Compound, Symmetry, Theory, Remark, Result
Ti₅Te₄(110) [I4/m]/SrAgP(10-12) [P6₃/mmc] contact, -, r2SCAN+rVV10 with HSE06 band edges, this method failed a lab check: a barrier's change between two metals on one substrate, electron barrier height 0.87 eV; hole barrier height 0.08 eV
Ga₃NiSc, Pnma, r²SCAN, -, unscreened free-carrier plasma energy ħω_p 3.60 eV; lowest unscreened intraband plasma energy over electric-field directions 2.40 eV; position of the lowest plasmon resonance 14.83 eV; fraction of incident sunlight absorbed by an opaque specimen 43 %; daylight transmittance of a 10 nm film 24 %; hyperbolic bandwidth 0.00 eV
CaMg₅Y₄, P4/mmm, r²SCAN, -, electric field gradient V_zz at Ca -1.19 ×10²¹ V/m²; EFG asymmetry parameter η at the Ca site 0.00; abs(C_Q) for Ca 1.17 MHz; highest NQR transition frequency for Ca 0.251 MHz
CoIrPd₂Sc₄, R-3m, GGA-PBEsol, -, average volume per atom 16 Å³/atom